Compound  Space group  Functional  Remark  Result
Al₄BaGa₃  P4/mmm  r2SCAN  -  cell volume (Z = 1) 168.1 Å³
Au₆Ba₂CuSi  R3̄m  r2SCAN  -  unit-cell volume (hexagonal axes) 702.0 Å³; number of atoms in the cell 30; volume per atom 23.40 Å³
3R-silver aluminum oxide  -  PBEsol  -  volume of the unit cell (hexagonal axes) 131.9 Å³; number of formula units Z 3; volume per atom 10.99 Å³
AgBr₆InRb₂  Fm3̄m  PET-OMat-S (machine-learned potential)  -  unit cell volume 1377 Å³; number of atoms in the cell 40
O₆Th₂Ti  C2/c  r2SCAN  -  unit cell volume 507.6 Å³; number of atoms in the cell 36
MoNiGe  Imma  PBEsol  -  unit cell volume (Z = 4) 154.3 Å³
Hg2Zn3SSe4  R3m  r2SCAN+SOC  -  volume of the conventional unit cell (hexagonal axes) 735.8 Å³; number of formula units Z 3; volume per atom 24.53 Å³
Ni2Au2In3Sn  Pmm2  PET-OMat-S (machine-learned potential)  -  cell volume 153.9 Å³; number of formula units Z 1; volume per atom 19.23 Å³
AuBa₂Sn₁₆  Fd3̄m  r2SCAN  -  conventional cell volume 5586 Å³; number of formula units Z 8
AuMg₃Zn₂  Amm2  HSEsol  -  unit cell volume (Z = 2) 205.5 Å³
BaO₈Sr₂V₂  R3m  r2SCAN  -  conventional cell volume (hexagonal axes, 39 atoms) 576.5 Å³; volume per atom 14.78 Å³
Mo₁₃Nb₃  Pm3̄m  PBEsol  -  volume of the conventional unit cell (Z = 1) 250.7 Å³
HfZr3Cu2  P4mm  LDA  -  conventional cell volume 107.4 Å³; number of formula units Z 1
manganese difluoride (MnF₂)  P3̄1m  r2SCAN  -  volume of the unit cell (Z = 3) 114.2 Å³; volume per atom 12.69 Å³
MgMn₆Se₅Te₂  R3m  MACE-MPA-0 (machine-learned potential)  not the ground state  cell volume V (hexagonal axes) 1201 Å³; number of atoms in the cell 42
Mg₂₅Se₂₇Sn  Cm  r2SCAN+rVV10  -  unit-cell volume 2797 Å³; number of formula units Z 2; volume per atom 26.39 Å³